When Nb3Mo5 (space group Im-3m) is calculated with r2SCAN, the L* value is 81, the CIELAB a* is -1, the b* coordinate in CIELAB colour space is 0.00 and the metric chroma C*_ab is 1.

We ran r2SCAN on Mg12Ga6Sn (space group R-3) and found that its ħω_p is 5.00 eV, its root-mean-square Fermi velocity is 7.31 ×10⁵ m/s, its product of resistivity and mean free path is 15.4 ×10⁻¹⁶ Ω m², its ħω_p,min is 4.99 eV, its maximum plasma frequency is 5.01 eV and its ρλ along the most favorable axis is 15.1 ×10⁻¹⁶ Ω m².

When a S_{O} center in P2Te2O9 (space group Cc) (at (0.48, 0.11, 0.39), Wyckoff 4a) is calculated with r²SCAN with HSE06 band edges (remark: further charges may be stable), the trap level E_t − E_v (+2/0) is 1.59 eV and the trap depth E_c − E_t (+2/0) is 3.48 eV.

We ran r2SCAN on ZrTaPd4 (space group Cmmm) and found that its ε_1 at 633 nm is 14 and its ε_2 at 633 nm is 11.

We ran r2SCAN on BaSr3Ag (space group Pm-3m) and found that its local magnetic moment on Ba is 0.10 Bohr magnetons and its local magnetic moment on Ag is -0.04 Bohr magnetons.

When ZnScZr2 (space group P4mm) (using the MgScZr2 cell parameters) is calculated with MS0, the electronic DOS in a window of about ±0.2 eV centered on the Fermi energy is 1.183 states/eV per atom and the average band velocity magnitude at E_F is 2.022 10⁵ m/s.

We ran r²SCAN+U shifted to the HSE06 gap on Na2BaWF8 (space group P-1) and found that its calculated absorption edge offset above E_g is 1.24 eV, its absorption threshold for vertical transitions at α = 10 μm⁻¹ is 6.36 eV, its direct-transition absorption coefficient α(589 nm) is 0.00 per μm and its ideal solar cell efficiency for a 0.5 μm thick absorber with direct absorption only is 0.5 %.

We ran r²SCAN+rVV10 on Im-3m Li(111) on P63/mcm Y5Ge3(0001) and found that its work of separation W_sep is 1.65 J/m^2, its shortest interfacial contact distance is 2.78 Å and its contact potential across the interface is 0.478 eV.

We ran r2SCAN on beta-magnesium arsenide (space group P-3m1) and found that its electric field gradient V_zz at As is 1.42 ×10²¹ V/m², its arsenic electric field gradient (EFG) asymmetry parameter is 0.00, its magnitude of e²qQ/h at the As site is 10.6 MHz and its highest ν_NQR(As) is 5.32 MHz.

We ran HSE06 on a Se_{i}^× center in Sr3SeF3 (space group R-3) (28-atom host supercell, chemical potentials taken from the elemental phases) and found that its formation enthalpy is -4.86 eV.

We ran r²SCAN with HSE06 band edges on a V_{N} center in MgGa2SiN4 (space group I-42m) and found that its number of singly occupied orbitals in the +3 charge state is 0.00, its number of singly occupied orbitals in the +2 charge state is 1, its number of singly occupied orbitals in the +1 charge state is 0.00, its number of singly occupied orbitals in the 0 charge state is 1 and its number of singly occupied orbitals in the -1 charge state is 0.00.

When CaRh3Si7 (space group R-3c) is calculated with r2SCAN, the average partial charge on calcium by Bader partitioning is 1.37 e, the average partial charge on rhodium by Bader partitioning is -1.19 e and the average partial charge on silicon by Bader partitioning is 0.31 e.

We ran HSE06 + SOC on p-type transport in NaTlO2 (space group R-3m) and found that its thermoelectric power (TEP) at 900 K with doping of 1e+18 per cubic centimetre is 899 μV/K, its thermoelectric power (TEP) at 900 K with doping of 1e+19 per cubic centimetre is 701 μV/K, its thermoelectric power (TEP) at 900 K with doping of 1e+20 per cubic centimetre is 503 μV/K and its thermoelectric power (TEP) at 900 K with doping of 1e+21 per cubic centimetre is 307 μV/K.

We ran r²SCAN+rVV10 on Zn2InOF5 (space group Cmmm) and found that its shear modulus μ is 38 GPa and its elastic modulus is 103 GPa.

We ran r2SCAN on the (010) surface of YRhO3 (space group Pnma) (half a plane of Rh termination above O) and found that its surface energy per unit area is 2.34 J/m^2.

We ran r²SCAN+rVV10 on full-Heusler Co2FeAl(100)/orthorhombic osmium diphosphide (101) and found that its shortest interfacial contact distance is 2.13 Å and its interface dipole potential is -0.57 eV.

We ran r2SCAN on ScPt2Si2 (space group P4/nmm) and found that its average partial charge on scandium by Bader partitioning is 1.66 e, its average partial charge on platinum by Bader partitioning is -1.85 e and its average partial charge on silicon by Bader partitioning is 1.02 e.

When MgIr2O6 (space group P42/mnm) is calculated with r2SCAN, the total magnetic moment per atom is 0.00 μB/atom.

When Zr2InC MAX phase (space group P63/mmc) is calculated with BLYP, the G_iso is 72.8 GPa, the Young's modulus (isotropic average) is 178 GPa, the Poisson's ratio of a randomly oriented polycrystal is 0.222, the second-order elastic constant C11 is 226 GPa, the second-order elastic constant C12 is 57.2 GPa and the second-order elastic constant C13 is 51.5 GPa.

When amorphous Ge38Sb25Se37 is calculated with r²SCAN+rVV10 (remark: a learned potential made the glass), the mass per unit volume is 5.23 g/cm³.

We ran r2SCAN on Fe2Pd9Sb (space group P4/mmm) and found that its Fe 3d contribution to N(E_F) in states per eV per Fe atom is 0.42, its Pd 4d contribution to N(E_F) in states per eV per Pd atom is 0.49, its Sb 5s contribution to N(E_F) in states per eV per Sb atom is 0.034 and its Sb 5p contribution to N(E_F) in states per eV per Sb atom is 0.45.

We ran r²SCAN+rVV10 with HSE06 band edges on a H_{i} center in HgGa4As4Se (space group R3m) (at the allowed chemical potentials that minimize its formation energy) (remark: further charges may be stable) and found that its formation energy at the VBM for charge state +1 is 0.94 eV and its formation energy at the VBM for charge state -1 is 2.72 eV.

We ran PBEsol on CaMg3Zn (space group I4mm) and found that its frequency of the lowest Γ-point optical mode (negative values denote imaginary frequencies) is 111.5 cm⁻¹.

We ran HSE06+BSE on CsRbHgTe (space group F-43m) and found that its lowest direct exciton binding energy is 0.409 eV, its energy of the first bright exciton is 2.321 eV and its strong-absorption edge at α = 10 × 10⁴ cm⁻¹ is 2.126 eV.

When WMoS4 (space group P-3m1) is calculated with r²SCAN + SOC (remark: The undoped crystal's own electrons and holes change the coefficient by 10 μV/K or more up to 10¹⁸ per cm³ at 900 K, and the second set's often at heavier doping and lower temperature too. Those values hang on the gap, and on giving electrons and holes the same relaxation time. r2SCAN usually makes a gap too narrow. HSE06 gives these bands a gap of 1.33 eV), the Seebeck coefficient α at 600 K without doping is -109 μV/K and the Seebeck coefficient α at 900 K without doping is -37 μV/K.

When InSe (space group P-3m1) is calculated with r²SCAN+rVV10, the theoretical density is 5.47 g/cm³, the E_compound − E_competing phases is -37 meV atom⁻¹ and the atomization energy per atom is 3.32 eV/atom. As measured, InSe (phase not stated) has a density of 5.55 g/cm³.

We ran HSE12s on Pt3Ag2Cu2 (space group C2/m) (using the Co3Ag2Cu2 cell parameters) (remark: doubtful: it relaxed to a cell whose proportions differ from the given one's by over 8%) and found that its electronic DOS in a window of about ±0.2 eV centered on the Fermi energy is 0.409 states/eV per atom.

When SrWO4 (space group P21/c) is calculated with r2SCAN, the m*_DOS (electrons) is 2.2 m₀, the 300 K effective density of conduction-band states N_C is 8e+19 cm⁻³, the ΔE to next CB is 0.04 eV, the hole eff. mass is 11 m₀, the hole density-of-states effective mass is 11 m₀ and the effective density of states at the valence band edge at 300 K is 9.3e+20 cm⁻³.

We ran r²SCAN + SOC on mobile electrons in Sr4SbPO (space group I4mm) and found that its thermoelectric power (TEP) at 900 K with doping of 1e+18 per cubic centimetre is -510 μV/K, its thermoelectric power (TEP) at 900 K with doping of 1e+19 per cubic centimetre is -315 μV/K and its thermoelectric power (TEP) at 900 K with doping of 1e+20 per cubic centimetre is -143 μV/K.

When CaPb2SnTe4 (space group P4/mmm) ((001)-plane biaxial strain: +2.4%) is calculated with LDA, the V/N is 32.9 Å3/atom.

When LaIn6Bi (space group Cmmm) is calculated with r2SCAN, the imaginary part of the interband dielectric function at 3 eV is 11 and the imaginary part of the interband dielectric function at 5 eV is 3.6.

When K2NpTe3 (space group C2/m) is calculated with r²SCAN+rVV10 shifted to the HSE06 gap, the RI (λ = 589 nm, ⊥ ab plane) is 2.57, the n_b(589 nm) is 3.39 and the real part of the refractive index for E ∥ a at 589 nm is 3.46.